Calculated properties

As8Se8Te84 glass by r²SCAN+rVV10 (remark: a learned potential made the glass) -> harmonic phonon specific heat at 500 K 0.207 J/g·K, harmonic phonon specific heat at 600 K 0.207 J/g·K
PbSi5 (C2/m), +2.4% biaxial strain in the (001) plane, other dimensions held by PET-OMAD-S (machine-learned potential) -> wavenumber of the lowest-lying optical phonon at the Brillouin zone centre (negative if imaginary) 43.11 cm⁻¹
C8H4O8Pb2 (P-1, triclinic) by r²SCAN+rVV10 -> second-order elastic constant C44 22.7 GPa, second-order elastic constant C55 15.2 GPa, second-order elastic constant C66 31.2 GPa, second-order elastic constant C14 4.6 GPa, second-order elastic constant C15 11.8 GPa, second-order elastic constant C16 6.3 GPa
Sr2Mo2CP2 (C2/m, monoclinic) by DFT (PBEsol) -> V/N 19.4 Å³/atom
MnIrO4 (Cmmm, orthorhombic) by r2SCAN meta-GGA -> mean surface energy of the equilibrium morphology 1.51 J/m², dominant facet family's share of the equilibrium crystal shape (ECS) area 38 %, flatness of the Wulff polyhedron 1.5, crystal elongation from the Wulff construction 1.091, sphericity of the Wulff shape 0.89, 5 nm particle formation energy -1.316 eV per atom
Cr2Ir (Fd-3m, cubic) by BEEF-vdW -> DOS near EF (about ±0.2 eV) 0.802 states/eV per atom
SrRuTeO6 (P312, trigonal), -2.4% uniaxial strain parallel to [0001] by MACE-MPA-0+D3(BJ) (machine-learned potential) -> wavenumber of the lowest-lying optical phonon at the Brillouin zone centre (negative if imaginary) 127.3 cm⁻¹
Y6AsTe3S2 (C2/m, monoclinic) by r²SCAN+rVV10 -> Bader volume averaged over Y sites 16.3 Å³, Bader volume averaged over As sites 32.9 Å³, Bader volume averaged over Te sites 39.2 Å³, Bader volume averaged over S sites 28.2 Å³
R-3m Sb(0001) on P42/nmc HgI2(001) by r²SCAN+rVV10 (remark: this method failed a lab check: work of separation) -> W_sep 0.207 J/m²
H4CdO2F2 (C2/m, monoclinic) by r²SCAN+rVV10 -> heat of formation -1.54 eV per atom
Zr0.41Hf0.33La0.26OxNy glass (N/(N+O) = 0.14) by r²SCAN+rVV10 (remark: a learned potential made the glass) -> density (d) 7.085 g cm⁻³, E-modulus 131.430 GPa, average cation coordination 6.442, mean bond length 2.241 Å, energy of formation from the elements -3.421 eV per atom
BaCdBe2Cl8 (R-3) by r2SCAN meta-GGA -> calculated smallest valence-to-conduction band separation at the same k-point 4.76 eV
Co2Pt2Ni3 (C2/m, monoclinic), +1.6% uniaxial strain parallel to [010] by DFT-LDA -> DOS near EF (about ±0.2 eV) 1.176 states/eV per atom, spin polarization ratio near the Fermi energy -59.89 %, largest atomic spin magnetic moment 1.704 Bohr magnetons
Sc2InN3 (I4/mmm, tetragonal) by HSE06 hybrid DFT -> calculated energy band gap 1.60 eV
HfRu2B2 (I4/mmm, tetragonal) by HISS+SOC -> calculated energy band gap 0.00 eV
Ba3Mg2As4 (C2/m, monoclinic) by SOGGA -> wavenumber of the lowest-lying optical phonon at the Brillouin zone centre (negative if imaginary) 55.97 cm⁻¹
Y3BiO7 (P-1, triclinic), calculated at 600 K by r2SCAN meta-GGA -> lattice thermal conductivity κL in the a direction 1.9 W/m-K, κph ∥ b 1.9 W/m-K, c-axis lattice thermal conductivity 2.1 W/m-K
Ni3Cu (Cmmm, orthorhombic) by r2SCAN meta-GGA -> ε2^inter(3 eV) 10, ε2^inter(5 eV) 4.5
Y3Ru2Ga4 (C2/m, monoclinic) by r2SCAN meta-GGA -> volume-normalised absorption cross-section of a small spherical particle in water over 400–700 nm 18 μm²/μm³, volume-normalised absorption cross-section of a small spherical particle in water over 700–1350 nm 5.8 μm²/μm³
Sr2BiI (P4/mmm, tetragonal), with the lattice vectors of Ca2BiI by WC -> DOS near EF (about ±0.2 eV) 0.125 states/eV per atom, Hill-averaged shear modulus GH 19.73 GPa, Young's modulus (Voigt–Reuss–Hill average) 52.60 GPa, elastic stiffness coefficient c11 70.58 GPa, elastic stiffness coefficient c12 61.27 GPa, elastic stiffness coefficient c13 11.34 GPa
ZnAl2GeN4 (I-42m), Al on Ge's site, in equilibrium with the phases into which the crystal would decompose by r²SCAN with HSE06 band edges -> defect formation energy at the valence band maximum (q = +1) 2.30 eV, defect formation energy at the valence band maximum (q = 0) 2.26 eV, defect formation energy at the valence band maximum (q = -1) 3.08 eV
lanthanum(III) tungstate (La2W3O12) (C2/c, monoclinic), valence-band holes by HSE06+SOC (remark: The holes are so heavy that they may hop rather than move in bands, which the calculation assumes) -> S at carrier concentration 1e+18 cm⁻³ and T = 900 K 832 μV/K, S at carrier concentration 1e+19 cm⁻³ and T = 900 K 633 μV/K, S at carrier concentration 1e+20 cm⁻³ and T = 900 K 435 μV/K, S at carrier concentration 1e+21 cm⁻³ and T = 900 K 238 μV/K
CrThSe3 (Pnma) by r2SCAN meta-GGA -> energy above hull (E_hull) 3 meV atom⁻¹, cohesion energy 4.92 eV per atom, theoretical density 7.26 g cm⁻³, SOC-corrected formation energy -1.512 eV per atom
C8H13Br2NO4 (P21, monoclinic) by r²SCAN+rVV10 -> second-order elastic constant C11 18.6 GPa, second-order elastic constant C12 6.6 GPa, second-order elastic constant C13 6.7 GPa, second-order elastic constant C22 24.8 GPa, second-order elastic constant C23 10.3 GPa, second-order elastic constant C33 17.2 GPa
Cs2Al2BiAsH2 (P3m1, trigonal), periodic 2/2 multilayer by DFT-LDA -> heat of formation -0.41 eV per atom
Pb0.375Cd0.625S (P63/mmc, hexagonal), configurationally random alloy by HSE06 hybrid DFT (remark: The cell didn't keep the structure that is given, since the atoms of one kind of site moved 0.66 Å together, its atoms lie 0.49 Å (rms) from their sites and it was strained by 34%, so its values are those of a distorted form) -> bandgap calculated with spin–orbit coupling (SOC) 1.58 eV
HfNb2Fe (Cmcm, orthorhombic) by r2SCAN meta-GGA -> second-order elastic constant C44 81.8 GPa, second-order elastic constant C55 57.4 GPa, second-order elastic constant C66 17.0 GPa
o-hafnium(IV) oxide (Pca21, orthorhombic), Sc–Ta defect pair (Sc_{Hf}–Ta_{Hf}) by HSE06 hybrid DFT -> pairing energy ((Sc_{Hf}-Ta_{Hf})[+] from Sc_{Hf}[0] + Ta_{Hf}[+], energy released on pairing) 0.10 eV, pairing energy ((Sc_{Hf}-Ta_{Hf})[0] from Sc_{Hf}[−] + Ta_{Hf}[+], energy released on pairing) 0.25 eV, pairing energy ((Sc_{Hf}-Ta_{Hf})[−] from Sc_{Hf}[−] + Ta_{Hf}[0], energy released on pairing) 0.08 eV, pairing energy ((Sc_{Hf}-Ta_{Hf})[2−] from Sc_{Hf}[−] + Ta_{Hf}[−], energy released on pairing) -0.13 eV
Sr2BiGaS5 (Cmc21, orthorhombic) by r²SCAN and r²SCAN+rVV10 -> highest linear electro-optical (Pockels) coefficient 3.66 pm/V, maximum n³r 57.4 pm/V, largest n³r divided by the dielectric constant along the field 2.72 pm/V
Cs2MgI2Cl2 (I4/mmm), -0.75% uniaxial strain along [100] by DFT-LDA -> calculated lowest direct bandgap 3.244 eV
indium metal (In) (P63/m, hexagonal), (0001) facet, 9.8 Å thin film by BLYP (remark: doubtful: it includes the strain energy of another functional's geometry) -> E_surf 0.00 J/m² [experimental value: In (I4/mmm): mean surface energy = 0.6 J/m²]
chalcopyrite magnesium silicon diphosphide by r²SCAN+rVV10 -> theoretical density 2.30 g cm⁻³, signed distance to the hull of all other phases (positive above) -77 meV atom⁻¹, cohesion energy 3.96 eV per atom [experimental value: density = 2.29 g/cm³ (chalcopyrite, from lattice constants)]